DFT results

formula, method, remark, overall thermal conductivity λ at 300 K [W/(m·K)], κel(300 K) [W/(m·K)], κ_lat at T = 300 K [W/(m·K)]
Cu72Nb28 metallic glass, DFT-r2SCAN, a learned potential made the glass; the alloy has partly unmixed; this method failed its lab check, 6.64, 5.80, 0.83
amorphous Ni40Pd40P20, DFT-r2SCAN, a learned potential made the glass; this method failed its lab check, 6.55, 5.89, 0.66
amorphous W60Ir40, DFT-r2SCAN, a learned potential made the glass; this method failed its lab check, 5.36, 4.74, 0.62